Compound	Symmetry	Theory	Remark	Result
inverse spinel zinc orthostannate	Imma	PBE	-	volume of the unit cell 338.9 Å³; number of atoms in the cell 28; volume per atom 12.10 Å³
ZrHfSe2Te2	P2/m	rVV10	-	volume of the unit cell (6 atoms) 173.0 Å³
As1 Cl3 Mg3	Pm3̄m	r2SCAN+D3(BJ)	-	volume of the unit cell (7 atoms) 144.8 Å³; volume per atom 20.69 Å³
Al7 Co2 Ni3 Pt2	P4/mmm	HSE06	-	volume of the unit cell (Z = 1) 172.4 Å³
As4 Ga3 In2 P1	R3m	SG4	-	volume of the unit cell (hexagonal axes) 726.3 Å³; number of formula units Z 3
Cu4 Ga1 Hf1	F4̄3m	revTPSS	-	volume of the unit cell 320.4 Å³; number of atoms in the cell 24
potassium metaborate (KBO₂)	Cmc2₁	r2SCAN	-	volume of the unit cell 229.4 Å³; number of formula units Z 4
Li4NCl	R-3m	PBE	-	volume of the unit cell (hexagonal axes, 18 atoms) 231.1 Å³
Pt1 Te1	P4/nmm	r2SCAN+rVV10	-	volume of the unit cell 89.96 Å³; number of atoms in the cell 4
CuMnVF6	P42nm	PBEsol	-	volume of the unit cell 219.4 Å³; number of formula units Z 2
Bi1 Na1 S1 Te1	F4̄3m	r2SCAN+rVV10	-	volume of the unit cell 1753 Å³; number of atoms in the cell 64
In5 Ni1 Pd8	Amm2	MACE-MPA-0 (machine-learned potential)	-	volume of the unit cell (Z = 2) 475.2 Å³
Au1 In1 La1	P6̄2m	PBEsol	-	volume of the unit cell (Z = 3) 220.6 Å³
lead monoxide (PbO)	P4/nmm	PBE0	-	volume of the unit cell 88.52 Å³; number of formula units Z 2
Hf9 Li2 Mg4 N14	C2/m	r2SCAN+rVV10	-	volume of the unit cell 668.2 Å³; number of formula units Z 2; volume per atom 11.52 Å³
Ge1 K1 Na1 O3	Pna2₁	r2SCAN	-	volume of the unit cell (24 atoms) 349.4 Å³
Ag4 Ca1 Si2	Cmmm	r2SCAN	-	volume of the unit cell 259.8 Å³; number of atoms in the cell 14; volume per atom 18.56 Å³
Sb1 Se1 Si2 Zr2	P4/nmm	r2SCAN	-	volume of the unit cell 233.2 Å³; number of atoms in the cell 12
Co5 Fe3	Amm2	PET-OMat-S (machine-learned potential)	-	volume of the unit cell 172.7 Å³; number of atoms in the cell 16; volume per atom 10.79 Å³
As1 In4 P1 Sb2	Amm2	PET-OMat-S (machine-learned potential)	-	volume of the unit cell 514.5 Å³; number of formula units Z 2
NbSe2	P63/mmc	LDA	-	volume of the unit cell 120.7 Å³; number of formula units Z 2
Ba5 I6 S3 Sr1	Cm	r2SCAN+D3(BJ)	-	volume of the unit cell (30 atoms) 1254 Å³
PdCu4	I4/m	MACE-MPA-0 (machine-learned potential)	-	volume of the unit cell (Z = 2) 127.5 Å³
Ni2 O4 Zn1	Cmcm	LDA	not the ground state; doubtful	volume of the unit cell 237.0 Å³; number of atoms in the cell 28; volume per atom 8.466 Å³
Ga1 Ti5	Cmmm	mBEEF	-	volume of the unit cell (12 atoms) 196.8 Å³
HfNi3Ge2	P63/mmc	r2SCAN	-	volume of the unit cell 159.7 Å³; number of atoms in the cell 12
Pd7 Y1	Fm3̄m	GFN1-xTB (tight binding)	-	volume of the unit cell 533.7 Å³; number of atoms in the cell 32
La1 Mn2 O6 Sc1	P3̄m1	MACE-MPA-0 (machine-learned potential)	-	volume of the unit cell (10 atoms) 130.8 Å³
ZrCo7Si8	Pmmm	MACE-MPA-0 (machine-learned potential)	doubtful: it relaxed to a cell whose proportions differ from the given one's by over 8%	volume of the unit cell 187.3 Å³; number of formula units Z 1
Ca3WN3	Cmcm	r2SCAN	-	volume of the unit cell (28 atoms) 462.3 Å³
Au4 K2 Rb2 S3 Se1	Imm2	r2SCAN	-	volume of the unit cell 711.9 Å³; number of formula units Z 2
La1 Pd2 Sb2	P4/nmm	r2SCAN	-	volume of the unit cell (Z = 2) 229.7 Å³